Calculated properties

Crystal  Space group  System  Theory  Remark  Result  experimental value
Ta7Mo  R-3m  neutral Ta vacancy (next to 3 Mo and 11 Ta), 32-atom cell  r²SCAN  doubtful: the result may have an error that comes from the set-up or the analysis  mean outward shift of the defect site's first shell of neighbours -0.032 Å  -
tetragonal NiRhP  P4/nmm  -  r²SCAN  -  plasma energy 3.2 eV; root mean square Fermi speed 0.63 ×10⁶ m/s; coupling weighted logarithmic mean phonon energy 16 meV; coupling weighted root mean square phonon energy 23 meV; lambda times mean square phonon energy 84 meV²; phonon energy below which half of lambda lies 15 meV  -
monoclinic Sc6GeAs3S2  C2/m  -  r²SCAN  -  interband ε2 (0.5 eV) 12; interband ε2 (0.75 eV) 7.4; interband ε2 (1 eV) 9.3; interband ε2 (1.25 eV) 9.6; interband ε2 (1.5 eV) 10; interband ε2 (2 eV) 10  -
SiO2(100) (I-42d) grown on CdSnAs2(110)  -  -  r2SCAN+rVV10  -  shortest distance across 1.78 Å  -
tetragonal Ta3RhIr2  P4/mmm  -  r²SCAN  -  bulk modulus 282 GPa  -
stannite-type Cu2CdSiTe4  -  Ni_Cu center, in the growth limit that most favours this defect  r2SCAN+rVV10 with HSE06 band edges  -  formation energy with Fermi level at valence band top (charge +1) 1.08 eV; formation energy with Fermi level at valence band top (charge 0) 1.44 eV; formation energy with Fermi level at valence band top (charge -1) 2.43 eV  -
LiF(100) grown on NaCl(100)  -  -  r2SCAN+rVV10  -  work of separation 0.226 J/m²; shortest distance across 2.66 Å; interface dipole -0.762 eV  -
orthorhombic Nb2Sn  Cmmm  fixed Hf2Sn cell  GGA-PBEsol  -  density of states within about 0.2 eV of the Fermi level 0.715 states/eV per atom  -
δ′-SrSiO3  P21/c  Al on Si's site, site 4e at 0.16 0.09 0.41, in the growth that favours it most  r2SCAN with HSE06 band edges  -  formation energy with Fermi level at valence band top (charge +1) 1.16 eV; formation energy with Fermi level at valence band top (charge 0) 2.17 eV; formation energy with Fermi level at valence band top (charge -1) 3.43 eV  -
Ca3Au2Sn  P4/mmm  -  r²SCAN  -  shear modulus 26.2 GPa; Young's modulus 67.2 GPa; Poisson ratio 0.28; density 7.03 g/cm³; hydrostatic bulk modulus 51.7 GPa; universal anisotropy index 0.14  -
monoclinic KB4O6F  Cc  -  r²SCAN  -  formation energy -2.65 eV/atom  -
triclinic LiTl2VBr6  P-1  -  r2SCAN+U+rVV10  -  nearest neighbours (V–Br) 2.54 Å; nearest neighbours (Li–Br) 2.62 Å; nearest neighbours (Tl–Br) 3.32 Å  -
CaPt2Au3  P6/mmm  -  r²SCAN  -  plasma frequency 5.13 eV; rms Fermi velocity 8.27 ×10⁵ m/s; resistivity times mean free path 16.2 ×10⁻¹⁶ Ω m²; lowest plasma frequency 4.87 eV; highest plasma frequency 5.62 eV; resistivity times mean free path along best axis 13.9 ×10⁻¹⁶ Ω m²  -
hexagonal Na3Ba3AsSb2  P-62m  -  WC  -  theoretical band gap 0.63 eV  -
trigonal Fr3Y(AsO4)2  P-3m1  -  r²SCAN  -  distance to the next valence band 0.00 eV  -
HgCdTeS  R3m  -  r2SCAN+rVV10  -  theoretical band gap 0.00 eV  -
tetragonal ZrTi2Pd3  P4/mmm  -  r²SCAN  -  interband ε2 (0.5 eV) 115; interband ε2 (0.75 eV) 58; interband ε2 (1 eV) 38; interband ε2 (1.25 eV) 28; interband ε2 (1.5 eV) 22; interband ε2 (2 eV) 13  -
Sr4Pd8Bi3Sb  Fmm2  +3% biaxial strain in the (010) plane  rev-vdW-DF2  -  density of states within about 0.4 eV of the Fermi level 0.477 states/eV per atom  -
orthorhombic Pt3AuO6  Cmmm  -  r²SCAN  -  sizes of spin moments (with spin-orbit coupling, Au) 0.37 μB; net spin moment (with spin-orbit coupling) 0.75 μB per formula unit  -
hexagonal TiAuAl  P-62m  -  HSE  -  density of states within about 0.2 eV of the Fermi level 0.402 states/eV per atom  -
amorphous Al75Sc25 oxide  -  -  r2SCAN+rVV10  a learned potential made the glass  Cahill-Pohl minimum thermal conductivity at 300 K 1.4 W/(m K); Cahill-Pohl minimum thermal conductivity at high temperature 1.8 W/(m K); longitudinal speed of sound 7.75 km/s; transverse speed of sound 4.14 km/s  -
cubic In4As3Bi  P-43m  -  MACE-MPA-0 (machine-learned potential)  -  lowest optical phonon at the zone centre (negative if imaginary) 42.40 cm⁻¹  -
tetragonal Ti5Zn2In  I4/mmm  -  r²SCAN  -  elastic constant (C11) 156 GPa; elastic constant (C12) 91.8 GPa; elastic constant (C13) 89.9 GPa; elastic constant (C33) 139 GPa; elastic constant (C44) 92.4 GPa; elastic constant (C66) 91.6 GPa  -
triclinic HgAuO2  P-1  -  r²SCAN  -  hole mass (at 8° from [01−1]) 0.73 m_e; hole mass (at 27° from [110]) 1.3 m_e; hole mass (at 13° from [1−1−1]) 1.8 m_e  -
alpha-Hf  -  -  LAK  -  elastic constant C33 225 GPa; elastic constant C44 69.7 GPa; elastic constant C66 59.4 GPa  C33 203.5 GPa (hcp, single crystal, 73 K, contains 4.1 mass% Zr), C44 55.7 GPa (hexagonal, single crystal, 293 K), C66 57.2 GPa (hcp, single crystal, 73 K, contains 4.1 mass% Zr)
Hf2ON2  P21/m  -  r²SCAN  -  nearest neighbours (Hf–O) 1.99 Å; nearest neighbours (Hf–N) 2.10 Å  -
Fe5Co2  R-3m  -  r²SCAN  -  largest atomic moment 3.00 μB; magnetisation 2.51 T; size of the spin polarisation at Fermi level 4 %; lead of parallel spins over the best other order 199 meV per magnetic atom  -
amorphous Si47Y38Mg15 oxide  -  -  HSE  a learned potential made the glass  theoretical gap with tail states 5.536 eV  -
cubic MgAu3B  Pm-3m  -  DFT-LDA  without LO-TO splitting  highest zone-center phonon 496 cm-1  -
CaF2(111) grown on hexagonal Co(0001)  -  -  r2SCAN+rVV10  an idealized interface; this method failed its lab check  inverse interface capacitance with frozen ions 0.3 m²/F; added equivalent oxide thickness with frozen ions 0.1 Å  -
tetragonal MgAg5Ga  P4/mmm  -  r²SCAN  -  states at the Fermi level per eV per atom of its element (Ag 4d) 0.047; states at the Fermi level per eV per atom of its element (Ga 4s) 0.11; states at the Fermi level per eV per atom of its element (Ga 4p) 0.57  -
Hf4Co2Cu  R-3m  +1.2% uniaxial strain along [0001]  optB88-vdW  -  density of states within about 0.2 eV of the Fermi level 1.018 states/eV per atom  -